We ran r2SCAN+rVV10 on Ti4Ni2As3 (space group Amm2) and found that its unit-cell volume (18 atoms) is 256.5 Å³. When B2 YZn (space group Pm-3m) is calculated with LDA, the volume of the unit cell is 41.73 Å³, the number of formula units Z is 1 and the volume per atom is 20.87 Å³. When Zr2CrN (space group R-3m) is calculated with PBEsol, the cell volume (hexagonal axes, 12 atoms) is 179.4 Å³ and the volume per atom is 14.95 Å³. When Sr2W2N5 (space group C2/m) is calculated with HSE06, the cell volume V (18 atoms) is 279.4 Å³.